First-principles data

At the r²SCAN level, tetragonal Mn2Rh9Cu in P4/mmm, #123 shows a highest spin moment in any atom-centred sphere of 3.67 μB.

According to r²SCAN, tetragonal LaCoZn2Ga in P4/mmm, #123 has a Co quadrupolar coupling constant C_Q (absolute value) of 15.8 MHz, a frequency of the uppermost Co NQR line of 3.39 MHz, a V_zz(Zn) of -9.60 ×10²¹ V/m², an EFG asymmetry parameter η at the Zn site of 0.13, a Zn quadrupolar coupling constant C_Q (absolute value) of 28.3 MHz and a frequency of the uppermost Zn NQR line of 8.46 MHz.

Experiment gives CsCl (Pm-3m) a zone-centre TO phonon of 99.3 cm⁻¹. At the LAK level, alpha-cesium chloride shows an ω_TO(Γ) of 104 cm⁻¹.

According to PBEsol, tetragonal TbNbSi in P4/nmm, #129 has a density of 7.752 g cm⁻³, an average nearest-neighbor distance of 2.780 Å, a length of lattice vector a of 3.944 Å, a c lattice constant of 7.710 Å and an average nearest-neighbor distance at the 13-coordinate Tb site of 3.277 Å.